Computed values

crystal	space group	functional	unit cell volume (12 atoms) [Å³]
B2Ga4P5Sb	P3m1	DFT (PBEsol)	218.5